Simulation summary

crystal & symmetry & case & method & remark & result \\
\hline
O5 Rb3 Re1 & P$\bar{3}$ & (11$\bar{2}$1) face & r²SCAN & perhaps lowered by a distortion & surface energy 0.20 J/m^2 \\
Hg3 S2 Se1 & Cmc2$_1$ & n-type carriers & r2SCAN + SOC & The undoped crystal's own electrons and holes change the coefficient by 10 μV/K or more up to 10¹⁸ per cm³ at 300 K, up to 10¹⁹ at 600 K and up to 10¹⁹ at 900 K, and the second set's often at heavier doping and lower temperature too. Those values hang on the gap, and on giving electrons and holes the same relaxation time. r2SCAN can close a real gap. HSE06 gives these bands a gap of 0.23 eV & absolute Seebeck coefficient S(T = 900 K) at doping level N = 1e+18 cm⁻³ -60 uV/K; absolute Seebeck coefficient S(T = 900 K) at doping level N = 1e+19 cm⁻³ -74 uV/K \\
In2 Pd3 Pt1 Te6 & P$\bar{3}$m1 & - & r2SCAN+rVV10 & - & shear modulus 24.1 GPa; Young's modulus 62.6 GPa; Poisson's coefficient ν 0.30; density 8.45 g/cm3; bulk modulus under hydrostatic loading 49.1 GPa; elastic anisotropy (universal index) 1.7 \\
Li2 O7 Sn3 & P$\bar{1}$ & - & r2SCAN+rVV10 & - & V/N 11.8 Å³/atom \\
BaSrInGa & Amm2 & - & r²SCAN & - & real dielectric function ε$_1$(633 nm) 0.99; dielectric loss factor ε″ at 633 nm wavelength 15 \\
InAlP$_2$ (001) with a RuO$_2$ overlayer & - & - & r²SCAN & - & interface energy E$_{int}$ -3.74 J/m^2 \\
Bi2 Ge1 Se4 & R3m & at 300 K & r2SCAN+rVV10 & - & κ$_L$ along a 2.2 W/(m K); b-axis lattice thermal conductivity 2.2 W/(m K); lattice thermal conductivity along the c axis 0.44 W/(m K) \\
Cs3 I5 Li2 & Imm2 & - & r2SCAN+rVV10 & - & main component V$_{zz}$ of the EFG tensor at Li 0.037 ×10²¹ V/m²; η$_Q$(Li) 0.96; Li NQCC (absolute value) 0.035 MHz; max. NQR freq. (Li) 0.020 MHz \\
C1 Hf3 N2 & Immm & - & r²SCAN & - & net spin moment 0.00 μB per atom \\
Ba1 In1 O5 Ta1 & C2/c & (010) face, 9.7 Å film & r²SCAN & - & VBM depth below vacuum 5.37 eV \\
Ba1 O7 Si2 Zn2 & Cmcm & point defect Si$_\text{Zn}$ & r2SCAN with HSE06 band edges & further charges may be stable & transition level ε(0/2+) measured from the VBM 4.33 eV; transition level ε(0/2+) measured down from the CBM 0.94 eV \\
cubic SrHg (100) deposited on tetragonal Sr$_4$As$_2$O (001) & - & - & r2SCAN+rVV10 with HSE06 band edges & this method failed a lab check: a barrier's change between two metals on one substrate & n-type Schottky barrier height 0.580 eV; p-type Schottky barrier height 1.17 eV \\
IrZn2Ga & P63/mmc & - & r²SCAN & - & V/N 15.3 Å³/atom \\
Al1 As3 Ga2 & Cc & point defect Te$_\text{As}$ (site 3 of 3), 1 in 24 & PET-OMat-S (machine-learned potential) & - & energy of substitution 0.33 eV \\
C$_8$H$_{12}$ClNO$_2$ & Cc & - & r2SCAN+rVV10 & - & E$_f$ -0.35 eV per atom \\
Y5Ru4Zn & P4/mmm & - & r²SCAN & - & Y 4d electron count per atom (filled states) 2.1; E$_F$-referenced center of mass of the occupied Y 4d partial DOS -1.81 eV; Ru 4d electron count per atom (filled states) 7.5; E$_F$-referenced center of mass of the occupied Ru 4d partial DOS -1.52 eV; Zn 3d electron count per atom (filled states) 9.9; E$_F$-referenced center of mass of the occupied Zn 3d partial DOS -7.32 eV \\
Co2 O24 P6 V3 W1 & P1 & - & r2SCAN+U & - & hole effective mass at 3° from the c axis 9.5 mₑ; m$_h$* at 25° from [11$\bar{1}$] 30 mₑ \\
Ba3 P3 Sn1 & P2$_1$/c & - & r2SCAN+rVV10 shifted to the HSE06 gap & - & long-wavelength refractive index 3.04; ε$_∞$ 9.24; optical constant n at 589 nm 3.37; static electronic birefringence 0.037; refractive-index anisotropy at 589 nm 1.294; direct absorption onset at α = 1 μm⁻¹ 1.42 eV \\
As1 Ga7 Se20 & Cm & (100) face & r2SCAN+rVV10 & - & surface energy 0.17 J/m^2 \\
CsBiTeO6 & P312 & - & r²SCAN & - & mean Bader atomic volume of cesium 37.5 Å3; mean Bader atomic volume of bismuth 13.3 Å3; mean Bader atomic volume of tellurium 8.9 Å3; mean Bader atomic volume of oxygen 16.9 Å3 \\
Cr3 H12 K1 Mn1 & P1 & - & r²SCAN & - & B$_0$ 33 GPa \\
Ge3 Ni4 Sn1 Sr2 & P$\bar{4}$m2 & - & r²SCAN & - & interband part of Im ε(ω) at a photon energy of 0.5 eV 59; interband part of Im ε(ω) at a photon energy of 0.75 eV 57; interband part of Im ε(ω) at a photon energy of 1 eV 34; interband part of Im ε(ω) at a photon energy of 1.25 eV 24; interband part of Im ε(ω) at a photon energy of 1.5 eV 17; interband part of Im ε(ω) at a photon energy of 2 eV 10 \\
Sc5 Ta1 & Amm2 & - & r²SCAN & - & B$_0$ 71 GPa \\
CaIn2Sn & P4/mmm & - & r²SCAN & - & B$_0$ 45 GPa \\
Si (111) with a ScPd$_2$Ga overlayer & - & - & r2SCAN with HSE06 band edges & this method failed its lab check & n-type Schottky barrier height 0.32 eV; p-type Schottky barrier height 0.80 eV \\
Cs2 Hf1 S2 Se1 & Cmcm & - & r2SCAN+rVV10 & - & E$_f$ -1.75 eV per atom \\
Al1 Mg6 Si1 & P4/mmm & - & GGA-PBEsol & - & lowest Γ-point phonon frequency excluding acoustic modes (imaginary reported as negative) 128.2 cm⁻¹; phonon-limited basal-plane resistivity at room temperature 8.368 μΩ cm; 300 K lattice-scattering resistivity along c 10.41 μΩ cm; electron-phonon coupling constant λ 0.411; electronic MFP λ$_e$ (T = 300 K) 12.08 nm \\
La2 Pt3 Sc1 Sn4 & P$\bar{4}$m2 & - & r²SCAN & - & average net Bader charge per La atom 1.60 e; average net Bader charge per Sc atom 1.51 e; average net Bader charge per Pt atom -1.51 e; average net Bader charge per Sn atom -0.05 e \\
BaAgBiS3 & P21/m & - & r2SCAN+rVV10 & - & per-axis rms displacement of Ag atoms from equilibrium at 298 K 0.146 Å; per-axis rms displacement of Ba atoms from equilibrium at 298 K 0.111 Å; per-axis rms displacement of Bi atoms from equilibrium at 298 K 0.114 Å; per-axis rms displacement of S atoms from equilibrium at 298 K 0.109 Å \\
Ba1 Ge3 Se4 & Pm & - & r2SCAN+rVV10 & - & pressure coefficient of the band gap dE_g/dP -24.2 meV/GPa; computed V(dE_g/dV) 0.80 eV; computed logarithmic volume derivative of the minimum direct bandgap 0.80 eV; bulk modulus under hydrostatic loading 33.1 GPa \\
Sr4ScIn5 & P4/mmm & - & r²SCAN & - & electronic density of states at the Fermi level N(E$_F$) 0.52 per eV per atom \\
C$_{14}$H$_{20}$CoN$_{10}$O$_8$ & P$\bar{1}$ & - & r2SCAN+rVV10 & - & V/N 8.8 Å³/atom \\